First-principles data

We ran DFT-PBE on SnGe3Si2N8 (Pm) and found that its unit cell volume is 175.8 Å³ and its number of formula units Z is 1.
We ran DFT-r2SCAN on ilmenite-type VCuO3 (R-3) and found that its unit cell volume (hexagonal axes, Z = 6) is 295.8 Å³.
When Ru5GeSi4 (P4/mmm) is calculated with SevenNet-l3i5 (machine-learned potential), the unit cell volume is 129.9 Å³ and the number of formula units Z is 1.
When Hg4SSeTe2 (I-42m) is calculated with vdW-DF3-opt1, the unit cell volume is 501.3 Å³, the number of formula units Z is 2 and the volume per atom is 31.33 Å³.
When Cd2HgZn2Se5 (R3m) is calculated with GAM, the unit cell volume (hexagonal axes) is 873.0 Å³, the number of atoms in the cell is 30 and the volume per atom is 29.10 Å³.
When Hg3Te2I2 (I2_13) is calculated with r2SCAN+rVV10, the unit cell volume is 997.1 Å³ and the number of atoms in the cell is 28.
We ran SevenNet-l3i5 (machine-learned potential) on AlCuSSe (I2_12_12_1) and found that its unit cell volume is 326.3 Å³ and its number of atoms in the cell is 16.
When Na2Te5 (P-1) is calculated with r2SCAN+rVV10, the unit cell volume is 226.3 Å³ and the number of atoms in the cell is 7.
When Lu3BC3 (Cmcm) is calculated with DFT-r2SCAN, the unit cell volume (Z = 4) is 387.0 Å³.
When SbO5As (C2/c) is calculated with DFT-r2SCAN, the unit cell volume is 375.8 Å³, the number of formula units Z is 4 and the volume per atom is 13.42 Å³.
When InPb2ReO6 (Fm-3m) is calculated with DFT-PBEsol, the unit cell volume (40 atoms) is 538.6 Å³.
We ran HSE12+SOC on Zn2Cd3Se2Te3 (Imm2) and found that its unit cell volume is 598.4 Å³, its number of formula units Z is 2 and its volume per atom is 29.92 Å³.
We ran DFT-PBEsol on In2Mg (C2/m) and found that its unit cell volume (6 atoms) is 141.6 Å³.
When Ag4MgCa (F-43m) is calculated with rSCAN, the unit cell volume is 492.8 Å³ and the number of atoms in the cell is 24.
We ran PET-OMAD-S (machine-learned potential) on Ti2SrCaO6 (P4/mmm) and found that its unit cell volume is 115.4 Å³ and its number of formula units Z is 1.
When Cr3Sn (P63/mmc) is calculated with DFT-HSE06, the unit cell volume is 112.6 Å³, the number of formula units Z is 2 and the volume per atom is 14.08 Å³.